Computed values

BiScO3(010) deposited on CaZrO3(001) by r2SCAN+rVV10 with HSE06 band edges -> valence offset (film less substrate) 0.32 eV, conduction offset (film less substrate) -1.73 eV